## orthorhombic LaAg in Pnma
r2SCAN results
mean Bader charge (La): 1.26 e
mean Bader charge (Ag): -1.26 e

## monoclinic C₄H₈N₄ in P2₁/c
r2SCAN+rVV10 results
energy above hull: 200 meV/atom
cohesive energy: 4.35 eV/atom
density: 1.40 g/cm³

## tetragonal MgBeSi₂As₄ in I4̄
r2SCAN results
bulk modulus: 73 GPa

## tetragonal BaSiAs₂ in I4̄2d
r2SCAN+rVV10 results
mean on site force constant (Ba): 61 N/m
mean on site force constant (Si): 186 N/m
mean on site force constant (As): 132 N/m

## Hf2Ni3As3 in Pnma
r2SCAN results
formation energy: -0.76 eV per atom

## monoclinic HfVSi₂O₇ in C2
r2SCAN+U and HSE06 results
static dielectric constant: 8.6

## orthorhombic Ba₂LaAlTe₅ in Cmc2₁
r2SCAN+rVV10 results
energy above hull: 14 meV/atom
cohesive energy: 4.40 eV/atom
density: 5.41 g/cm³
formation energy with spin-orbit coupling: -1.623 eV/atom

## rhombohedral LiBa₃OsO₆ in R3̄c
r2SCAN results
electron density of states mass: 9.6 m_e
effective density of conduction states at 300 K: 7.5e+20 per cm³
distance to the next conduction band of its spin: 0.00 eV
hole mass: 16 m_e
hole density of states mass: 24 m_e
effective density of valence states at 300 K: 2.9e+21 per cm³

## AuMo/a-HfO₂
r2SCAN results
remark: a learned potential made the glass
work function of the parted electrode: 4.46 eV
unrelaxed work of separation: 1.27 J/m²

## monoclinic LaY₂Ni₄Zn₂ in C2/m
PBEsol results
density of states within about 0.4 eV of the Fermi level: 0.695 states/eV per atom

## tetragonal Fe₅Al₄ in I4/mmm
r2SCAN results
plasma frequency: 4.93 eV
rms Fermi velocity: 5.03 ×10⁵ m/s
resistivity times mean free path: 12.8 ×10⁻¹⁶ Ω m²
lowest plasma frequency: 4.71 eV
highest plasma frequency: 5.35 eV
resistivity times mean free path along best axis: 11.2 ×10⁻¹⁶ Ω m²

## trigonal CuAuTe₂ in P3m1
revTPSS results
volume: 26.7 Å³ per atom

## rhombohedral Ca₂Cu₃Ga in R3̄m
BEEF-vdW results
volume: 18.9 Å³ per atom

## monoclinic InTaO₄(110) grown on rhombohedral MnTiO₃(101̄4)
r2SCAN+rVV10 results
work of separation: 1.75 J/m²
shortest distance across: 2.01 Å
interface dipole: 0.378 eV

## Zr2Ni2Bi in P4/mbm
r2SCAN results
wavelength (dip in reflectance): 510 nm
reflectance (dip in reflectance): 53 %

## cubic KVCl₆ in F4̄3m
AM05 results
remark: doubtful
hole mass (harmonic mean over directions): 2.005 m_e

## orthorhombic Ag₅Ga₂Sn in Immm
r2SCAN results
colour CIELAB (L*): 90
colour CIELAB (a*): -1
colour CIELAB (b*): 1
colour CIELAB (C*): 1

## tetragonal CaLa₂InN in P4/mmm
r2SCAN+rVV10 results
mean Bader charge (Ca): 1.32 e
mean Bader charge (La): 1.35 e
mean Bader charge (In): -2.13 e
mean Bader charge (N): -1.89 e

## trigonal CaInSi in P3m1, spin-orbit: if heavy
r2SCAN with the coupling to phonons results
Sommerfeld coefficient γ in r2SCAN, with any correction for spin-orbit coupling: 5.05 mJ/(mol K²)

## orthorhombic ScZr₂N₂ in Immm
r2SCAN results
shear modulus: 98 GPa
Young's modulus: 246 GPa

## H2TeO4 in P21/c
HSE06 results
computed band gap: 3.84 eV

## Cu2SiO3 in Imm2
r2SCAN results
mean electronic permittivity: 4.64

## monoclinic ordered HgS₀.₅Se₀.₂₅Te₀.₂₅ in Cm
r2SCAN results
lowest optical phonon at the zone centre (negative if imaginary): -70.76 cm⁻¹

## barytocalcite Ba₀.₅Ca₀.₅CO₃
r2SCAN results
largest Pockels coefficient: 0.00 pm/V
largest n3r: 0.00 pm/V
largest n3r over the permittivity along the field: 0.00 pm/V